Simulation summary

| Crystal | Symmetry | System | Method | Result |
|---|---|---|---|---|
| hexagonal BeO | #186 | interstitial platinum diffusion, wurtzite, charge state +2 | HSE06 | 3D migration barrier 1.16 eV |
| Ga₂ZnO₄ spinel | - | vacancy-mediated zinc self-diffusion, ion charge: 2, path: the easiest | HSE06 on a learned potential's paths | migration energy barrier 0.66 eV |